Computed values

Sr2MnPt7P3 (I-4m2) | r2SCAN+SOC | magnetocrystalline anisotropy constant -1.64 MJ/m³ | magneto-crystalline anisotropy energy E_MCA -2.3 meV per magnetic atom | spin magnetization μ₀M 0.24 T
tetragonal Fe3Rh (#123) | r2SCAN+SOC | magnetocrystalline anisotropy constant 0.67 MJ/m³ | magneto-crystalline anisotropy energy E_MCA 0.070 meV per magnetic atom | magnetic anisotropy field HK 0.76 T | magnetic hardness parameter κ 0.41 | BH_max limit 884 kJ/m³ | spin magnetization μ₀M 2.22 T; vs lab value: Fe0.75Rh0.25 (alloy): saturation moment per atom = 2.39 μB (0 K)